Simulation summary

Ti3CrB4 [Pm, no. 6]; r2SCAN+SOC; spin contribution to the magnetization: 0.08 T
Fe5Co6Rh [Cmmm]; r2SCAN+SOC; spin contribution to the magnetization: 2.23 T
AgMnF6 [P-1, no. 2]; r2SCAN+SOC; spin contribution to the magnetization: 0.23 T
ZrFe4Zn [F-43m, no. 216]; r2SCAN+SOC; spin contribution to the magnetization: 1.17 T
V2Se3 [C2/c]; r2SCAN+SOC; spin contribution to the magnetization: 0.47 T
FeNi [C2/m, no. 12]; r2SCAN+SOC; spin contribution to the magnetization: 1.86 T [expt.: FeNi (Fm-3m): saturation magnetisation 1.596 T (298 K)]
Fe8Ni2Ge [C2/m]; r2SCAN+SOC; spin contribution to the magnetization: 2.08 T
Ni15CuSn4 [P4/mmm, no. 123]; r2SCAN+SOC; spin contribution to the magnetization: 0.15 T